Ba2Br2HgO2 in C2/m, ε_[001] = +2.4%, uniaxial by DFT (r2SCAN) -> E(ε) − E(0) 1.948 meV atom⁻¹, axial stress under uniaxial loading (tensile positive) 0.968 GPa
AlAs2Ga7Sb6 in Pm, +1.6% isotropic strain within the (001) plane by DFT-PBEsol -> E(ε) − E(0) 3.212 meV atom⁻¹, mean in-plane normal stress in the tension-positive convention 1.242 GPa